{"compound": "AgEu₂Te₄", "space_group": "P-4m2", "method": "r2SCAN+rVV10", "magnetic moment [μB per formula unit]": 13.47}
{"compound": "RbMo(SO4)2", "space_group": "P-3", "method": "r2SCAN+U", "magnetic moment [μB per formula unit]": 3.0}
{"compound": "ScMgSbO₅", "space_group": "Cc", "method": "r2SCAN+rVV10", "magnetic moment per formula unit [μB]": 0.00}
{"compound": "orthorhombic NiMnGe", "method": "optB88-vdW", "magnetic moment [μB per formula unit]": 2.97}
{"compound": "PaLaO₄", "space_group": "I4₁/amd", "method": "r²SCAN", "total spin moment [μB per formula unit]": 0.00}
{"compound": "Ho₅Sb₄Se", "space_group": "I4/m", "method": "r2SCAN+rVV10", "remark": "4f moments left out", "net moment [μB/formula unit]": 0.00}
{"compound": "Ni₄Co₂FeMn", "space_group": "Pmm2", "method": "rSCAN", "remark": "another spin order may be lower", "total magnetic moment [μB/formula unit]": 12.64}
{"compound": "GaCsP", "space_group": "Immm", "method": "HSE", "net moment [μB/formula unit]": 0.00}
{"compound": "Hf₃Sc₄O₁₂", "space_group": "R-3", "method": "HSE", "magnetic moment [μB per formula unit]": 0.00}
{"compound": "CuLuO₂", "space_group": "R-3m", "method": "r²SCAN", "magnetic moment [μB per formula unit]": 0.00}
{"compound": "ZnCsP", "space_group": "P6₃/mmc", "method": "r2SCAN+rVV10", "magnetic moment per formula unit [μB]": 0.00}
{"compound": "GdCsO₂", "space_group": "P6₃/mmc", "method": "HSE", "remark": "other calculations of this phase find no net moment", "magnetic moment [μB/formula unit]": 7.0}
{"compound": "FeSc₆Te₂", "space_group": "P-62m", "method": "r²SCAN", "total spin moment per formula unit [μB]": 2.17}
{"compound": "Cu2MnSiSSe3", "space_group": "Cm", "method": "PBEsol+U+SOC", "remark": "another spin order may be lower", "net magnetic moment [μB/formula unit]": 5.00}
{"compound": "MgMn2NbO6", "space_group": "P1", "method": "HSE", "remark": "another spin order may be lower", "total magnetic moment [μB per formula unit]": 1.0}
{"compound": "Mn₂LaRa₃O₈", "space_group": "Amm2", "method": "r²SCAN", "remark": "the magnetic order is undecided", "total spin moment [μB/formula unit]": 7.0}